Simulation summary

Crystal, Space group, Functional, Result
Y6Bi2Sb3Te, C2/m, r2SCAN+rVV10, EF-referenced center of mass of the occupied Sb 5s partial DOS -9.69 eV; number of 5p electrons per antimony atom in filled states 3.9; EF-referenced center of mass of the occupied Sb 5p partial DOS -2.82 eV; number of 5s electrons per tellurium atom in filled states 1.7; EF-referenced center of mass of the occupied Te 5s partial DOS -12.50 eV; number of 5p electrons per tellurium atom in filled states 4.6
Hf2Zr4In3C3, C2/c, r2SCAN, EF-referenced center of mass of the occupied In 5p partial DOS -2.30 eV; number of 2p electrons per carbon atom in filled states 3.3; EF-referenced center of mass of the occupied C 2p partial DOS -3.33 eV
K2PuZrTe4, P2/m, r2SCAN+rVV10, EF-referenced center of mass of the occupied Zr 4d partial DOS -2.83 eV; number of 5s electrons per tellurium atom in filled states 1.7; EF-referenced center of mass of the occupied Te 5s partial DOS -11.39 eV; number of 5p electrons per tellurium atom in filled states 4.7; EF-referenced center of mass of the occupied Te 5p partial DOS -3.00 eV
La3Sb2Te, Immm, r2SCAN+rVV10, EF-referenced center of mass of the occupied Sb 5p partial DOS -2.35 eV; number of 5s electrons per tellurium atom in filled states 1.6; EF-referenced center of mass of the occupied Te 5s partial DOS -12.01 eV; number of 5p electrons per tellurium atom in filled states 4.4; EF-referenced center of mass of the occupied Te 5p partial DOS -3.77 eV
KPdPu2Se4, Cmcm, r2SCAN+rVV10, EF-referenced center of mass of the occupied Pu 5f partial DOS -0.99 eV; number of 4p electrons per selenium atom in filled states 4.5; EF-referenced center of mass of the occupied Se 4p partial DOS -2.96 eV
K2Pd2NpS4, C2/m, r2SCAN, EF-referenced center of mass of the occupied Np 5f partial DOS -0.95 eV; number of 3p electrons per sulfur atom in filled states 4.7; EF-referenced center of mass of the occupied S 3p partial DOS -3.21 eV
La4Bi2AsP, P2/m, r2SCAN+rVV10, EF-referenced center of mass of the occupied P 3p partial DOS -2.06 eV
HfSnBi, P4/nmm, r2SCAN+rVV10, EF-referenced center of mass of the occupied Bi 6s partial DOS -10.81 eV; number of 6p electrons per bismuth atom in filled states 3.4; EF-referenced center of mass of the occupied Bi 6p partial DOS -2.54 eV
ordered SnTe0.75Se0.25, Cmmm, r2SCAN+rVV10, EF-referenced center of mass of the occupied Te 5p partial DOS -3.40 eV; number of 4p electrons per selenium atom in filled states 4.5; EF-referenced center of mass of the occupied Se 4p partial DOS -3.53 eV
TlMn3Br8, R-3m, r2SCAN+U+rVV10, EF-referenced center of mass of the occupied Br 4p partial DOS -3.16 eV
La6SnP2Se3, C2/m, r2SCAN+rVV10, EF-referenced center of mass of the occupied Sn 5p partial DOS -1.22 eV; number of 3p electrons per phosphorus atom in filled states 3.8; EF-referenced center of mass of the occupied P 3p partial DOS -2.56 eV; number of 4p electrons per selenium atom in filled states 4.5; EF-referenced center of mass of the occupied Se 4p partial DOS -4.05 eV
Y8BiSb3Te4, R-3m, r2SCAN+rVV10, EF-referenced center of mass of the occupied Te 5p partial DOS -4.46 eV
InSnBi2, P4/mmm, r2SCAN+rVV10, EF-referenced center of mass of the occupied Sn 5p partial DOS -3.02 eV; number of 6s electrons per bismuth atom in filled states 1.8; EF-referenced center of mass of the occupied Bi 6s partial DOS -10.78 eV; number of 6p electrons per bismuth atom in filled states 3.0; EF-referenced center of mass of the occupied Bi 6p partial DOS -2.87 eV
Y4Bi2AsSe, P2/m, r2SCAN+rVV10, EF-referenced center of mass of the occupied As 4s partial DOS -11.28 eV; number of 4p electrons per arsenic atom in filled states 4.0; EF-referenced center of mass of the occupied As 4p partial DOS -3.26 eV; number of 4p electrons per selenium atom in filled states 4.7; EF-referenced center of mass of the occupied Se 4p partial DOS -4.93 eV
Na3U2TiS6, C2/m, r2SCAN, EF-referenced center of mass of the occupied S 3p partial DOS -3.91 eV
Y4Ga2C, I4/mmm, r2SCAN, EF-referenced center of mass of the occupied C 2p partial DOS -2.28 eV
La6Bi3As2Se, C2/m, r2SCAN+rVV10, EF-referenced center of mass of the occupied Bi 6p partial DOS -1.98 eV; number of 4s electrons per arsenic atom in filled states 1.5; EF-referenced center of mass of the occupied As 4s partial DOS -10.36 eV; number of 4p electrons per arsenic atom in filled states 3.8; EF-referenced center of mass of the occupied As 4p partial DOS -2.46 eV; number of 4p electrons per selenium atom in filled states 4.6
UFeAs2, P4/nmm, r2SCAN, EF-referenced center of mass of the occupied As 4s partial DOS -11.33 eV; number of 4p electrons per arsenic atom in filled states 3.5; EF-referenced center of mass of the occupied As 4p partial DOS -3.60 eV
ordered CeTe0.5Se1.5, Pma2, r2SCAN+rVV10, EF-referenced center of mass of the occupied Te 5p partial DOS -3.50 eV; number of 4p electrons per selenium atom in filled states 4.5; EF-referenced center of mass of the occupied Se 4p partial DOS -3.30 eV
Y3Te2Se, I4/mmm, r2SCAN+rVV10, EF-referenced center of mass of the occupied Se 4p partial DOS -5.33 eV
Li3MnNp3Se8, R-3m, r2SCAN, EF-referenced center of mass of the occupied Se 4p partial DOS -2.68 eV
RhTe2S6, C2/m, r2SCAN+rVV10, EF-referenced center of mass of the occupied S 3p partial DOS -3.15 eV
AgHf4Te8, F-43m, r2SCAN+rVV10, EF-referenced center of mass of the occupied Te 5p partial DOS -3.34 eV
La6SiP4, Cmcm, r2SCAN+rVV10, EF-referenced center of mass of the occupied P 3p partial DOS -2.36 eV